Simulation summary

LiMgCdIn (#139) / DFT (r2SCAN) / photon-energy span of the hyperbolic band: 0.00 eV / chroma: 6 / L* value: 94 / CIE a*: 0.00 / b* (yellowness/blueness): 6 / minimum plasma energy over polarizations: 7.75 eV
BaGe4 (#139) / DFT (r2SCAN) / photon-energy span of the hyperbolic band: 0.00 eV / chroma: 1 / L* value: 79 / CIE a*: 0.00 / b* (yellowness/blueness): -1 / minimum plasma energy over polarizations: 3.95 eV
SbTe2 (#164) / r2SCAN+rVV10 / photon-energy span of the hyperbolic band: 0.00 eV / chroma: 10 / L* value: 79 / CIE a*: -5 / b* (yellowness/blueness): -9 / minimum plasma energy over polarizations: 4.96 eV
KMg3Pt2 (#191) / r2SCAN+rVV10 / photon-energy span of the hyperbolic band: 0.00 eV / chroma: 6 / L* value: 82 / CIE a*: 0.00 / b* (yellowness/blueness): 6 / minimum plasma energy over polarizations: 3.31 eV